Calculated properties

DFT-r2SCAN gives Sr₂LaRuO₆ (space group C2/m, No. 12) an electron mass (at 2° from the normal to the bc plane) of 0.77 m_e, an electron mass (at 2° from c) of 1.4 m_e and an electron mass (along b) of 1.4 m_e.
DFT-r2SCAN gives TmNi₄B (space group P6/mmm, No. 191) a states at the Fermi level per eV per atom of its element (Tm 5d) of 0.27, a states at the Fermi level per eV per atom of its element (Ni 3d) of 0.35 and a states at the Fermi level per eV per atom of its element (B 2p) of 0.23.
DFT-r2SCAN gives the 193Ir Mössbauer spectrum of TaNb6Ir (space group Cmmm) an isomer shift against Ir metal (Ir) of 1.46 mm/s.
DFT-r2SCAN predicts that Cs₂KCrH₆ (space group Fm-3m, No. 225) has a nearest neighbours (Cr–H) of 1.76 Å, a nearest neighbours (K–H) of 2.70 Å and a nearest neighbours (Cs–H) of 3.19 Å.
DFT-HSE06 predicts that the (010) surface of ScNb2O6 (space group P21/c) (7.1 Å film) has a work function of 4.16 eV.
r2SCAN+rVV10 predicts that KSb₂F₇ (space group P2₁/c, No. 14) has a shear modulus of 11.2 GPa, a Young's modulus of 29.6 GPa, a Poisson ratio of 0.32, a density of 4.34 g/cm³, a hydrostatic bulk modulus of 26.3 GPa and a universal anisotropy index of 1.4.
r2SCAN+rVV10 with HSE06 band edges predicts that Mo₂C(111) deposited on SiO₂(001) (I-42d) (remark: this method failed a lab check: a barrier's change between two metals on one substrate) has an electron barrier of 3.06 eV and a hole barrier of 4.77 eV.
DFT-r2SCAN predicts that CePd₂Sn₃ (space group Pbcm, No. 57) has a volume of 22.7 Å³/atom.